Calculated properties

When Ca12PtZn6 (space group Im-3) is calculated with r2SCAN meta-GGA, the DOS at the Fermi level (SOC included) is 0.83 per eV per atom and the atomisation energy per atom including spin-orbit effects is 2.24 eV/atom. We ran r2SCAN meta-GGA on Pd5Si3 (space group C2/c) and found that its heat of formation is -0.54 eV/atom. We ran r2SCAN+rVV10 shifted to the HSE06 gap on BaGeS3 (space group P21/c) and found that its long-wavelength refractive index is 2.29, its high-frequency dielectric constant is 5.23, its index of refraction n for 589 nm light is 2.40, its birefringence Δn at long wavelengths is 0.110, its refractive-index anisotropy at 589 nm is 0.136 and its direct-transition absorption onset at α = 1 × 10⁴ cm⁻¹ is 2.93 eV. When Tl6WO12 (space group R-3) is calculated with r2SCAN meta-GGA, the heat of formation is -1.11 eV/atom. When Sr2Ir3ZnSn4 (space group P-4m2) is calculated with r2SCAN meta-GGA, the unscreened Drude ħω_p is 4.07 eV, the smallest eigenvalue of the unscreened plasma frequency tensor is 2.60 eV, the position of the lowest plasmon resonance is 13.55 eV, the plasmonic figure of merit −ε′/ε″ at 633 nm is 0.24, the solar absorptance αs (opaque) is 38 % and the luminous transmittance of a 10 nm thick film is 32 %. We ran r2SCAN meta-GGA on Sc2IrPtIn4 (space group Amm2) and found that its ratio of absorption cross-section to particle volume for a small sphere suspended in water at wavelengths of 400 to 700 nm is 13 μm²/μm³ and its ratio of absorption cross-section to particle volume for a small sphere suspended in water at wavelengths of 700 to 1350 nm is 4.9 μm²/μm³. When V3CrGa2N2 (space group P3m1) is calculated with r2SCAN meta-GGA, the average volume per atom is 11.7 Å³/atom. We ran r2SCAN+rVV10 with HSE06 band edges on monolayer molybdenum diselenide stacked on monolayer WSeTe and found that its conduction-band edge of MoSe2 above that of WSeTe is -0.571 eV. When NiCuZnGa (space group P4mm) is calculated with r2SCAN meta-GGA, the ε2 at 0.5 eV excluding the intraband (Drude) term is 34, the ε2 at 0.75 eV excluding the intraband (Drude) term is 35, the ε2 at 1 eV excluding the intraband (Drude) term is 13, the ε2 at 1.25 eV excluding the intraband (Drude) term is 6.4, the ε2 at 1.5 eV excluding the intraband (Drude) term is 5.9 and the ε2 at 2 eV excluding the intraband (Drude) term is 7.9. We ran r2SCAN + spin-orbit coupling on electron transport in Zr2Pt2AlSb (space group I-42d) (remark: The undoped crystal's own electrons and holes change the coefficient by 10 μV/K or more up to 10¹⁸ per cm³ at 900 K, and the second set's often at heavier doping and lower temperature too. Those values hang on the gap, and on giving electrons and holes the same relaxation time. HSE06 gives these bands a gap of 1.33 eV) and found that its thermoelectric power at 300 K and a carrier density of 1e+18 cm⁻³ is -580 uV/K, its thermoelectric power at 300 K and a carrier density of 1e+19 cm⁻³ is -384 uV/K, its thermoelectric power at 300 K and a carrier density of 1e+20 cm⁻³ is -209 uV/K and its thermoelectric power at 300 K and a carrier density of 1e+21 cm⁻³ is -63 uV/K. We ran PET-OMat-S (machine-learned potential) on Cd2OSe (space group I-42d) and found that its minimum optical phonon frequency ω_min at the Γ point (imaginary modes negative) is 45.03 cm⁻¹. We ran r2SCAN meta-GGA on KPuF4 (space group P4/mmm) and found that its modulus of the Pu atomic spin moment with SO coupling is 4.33 Bohr magnetons. When Sn_In (site 4 of 8) in In4P3As (space group P3m1) (1 in 24) is calculated with r2SCAN+D3(BJ)-ATM (remark: doubtful), the net μ_spin per cell is 0.470 Bohr magnetons and the largest on-site spin moment is 0.068 Bohr magnetons. When FeIn2Se3S (space group P41) is calculated with HSE06+D3, the magnetic moment is 0.00 μB per atom. We ran r2SCAN + spin-orbit coupling on Mn2Co4Zn2C (space group I4/mmm) and found that its net spin magnetization is 1.27 T. We ran r2SCAN meta-GGA on neutral Vac_As (next to 3 Os and 6 Zr) in ZrOsAs (space group P31m) (27-atom cell) and found that its DOS within ~0.4 eV of EF is 0.376 states/eV per atom.